DFT results

Ca2Ti3O8 (space group C2/m); r2SCAN+U; share of the heat-carrying phonons' scattering that is by four-phonon collisions at 300 K by the Boltzmann equation in r2SCAN+U: 11.9 %
FeAl(BO₃)₂ (space group R3̄, no. 148), temperature: 300, grain: 20; r2SCAN+U; share of the heat-carrying phonons' scattering that is by four-phonon collisions at 300 K by the Boltzmann equation in r2SCAN+U: 3.0 %; free path beyond which half of the heat is carried at 300 K by the Boltzmann equation in r2SCAN+U: 46.1 nm
CuRhO₂ (space group P6₃/mmc, no. 194); r2SCAN+U; share of the heat-carrying phonons' scattering that is by four-phonon collisions at 300 K by the Boltzmann equation in r2SCAN+U: 12.7 %
ordered W₀.₅Mo₀.₅O₂ (space group Cmmm, no. 65), temperature: 300; r2SCAN+U; share of the heat-carrying phonons' scattering that is by four-phonon collisions at 300 K by the Boltzmann equation in r2SCAN+U: 3.6 %; free path beyond which half of the heat is carried at 300 K by the Boltzmann equation in r2SCAN+U: 75.4 nm; rise in the lattice thermal conductivity in r2SCAN+U at 300 K with one isotope of each element: 3.2 %